1. tetragonal Mo₂Ti in I4/mmm: EAM (force field) unit-cell volume 96.47 Å³, number of formula units Z 2
2. monoclinic Li₂ScTe₄Y in P2/m: LDA cell volume V (Z = 1) 203.6 Å³, volume per atom 25.45 Å³
3. tetragonal indium(II) selenide in I4/mcm: WC unit cell volume 427.7 Å³, number of atoms in the cell 16
4. KGeF3 in R3c: PBEsol cell volume V (hexagonal axes, Z = 6) 558.0 Å³, volume per atom 18.60 Å³
5. LaRuGeN in P4/nmm: HSE06 unit cell volume (Z = 2) 138.7 Å³
6. tetragonal BCCaGe in P4/nmm: MACE-MPA-0 (machine-learned potential) conventional cell volume (Z = 2) 120.0 Å³
7. elpasolite AlH₆K₂Li: r²SCAN volume of the unit cell (40 atoms) 470.8 Å³
8. monoclinic Al₃Ca₄CoO₁₀ in C2: PBEsol cell volume V (Z = 2) 407.9 Å³
9. triclinic CCuSr in P1̄: r²SCAN unit-cell volume 327.8 Å³, number of atoms in the cell 18
10. triclinic AlAuBr₃Cl in P1: rVV10 unit-cell volume (6 atoms) 184.8 Å³
11. monoclinic S₈Sn₄Tl in C2/m: r2SCAN+rVV10 volume of the unit cell (Z = 2) 726.7 Å³
12. rhombohedral Ca₃Co₂O₆ in R3̄c: r²SCAN unit-cell volume (hexagonal axes, Z = 6) 733.3 Å³
13. NaBaHgBi in F-43m: r²SCAN volume of the unit cell (Z = 4) 539.5 Å³
14. monoclinic AsBGaSb in Cc: r²SCAN volume of the conventional unit cell 322.8 Å³, number of atoms in the cell 16
15. beta-W-type InNb₃: r²SCAN cell volume V (Z = 2) 149.4 Å³
16. PdNiGe in P4/nmm: PBEsol unit cell volume 79.89 Å³, number of formula units Z 2